Calculated properties

## Co3Ce2Ge5 [Ibam]
r²SCAN results
average partial charge on cerium by Bader partitioning: 1.48 e
average partial charge on cobalt by Bader partitioning: -0.36 e
average partial charge on germanium by Bader partitioning: -0.38 e

## PtNiCo2N [P4/mmm]
r²SCAN results
average partial charge on cobalt by Bader partitioning: 0.79 e
average partial charge on nickel by Bader partitioning: 0.55 e
average partial charge on platinum by Bader partitioning: -0.79 e
average partial charge on nitrogen by Bader partitioning: -1.34 e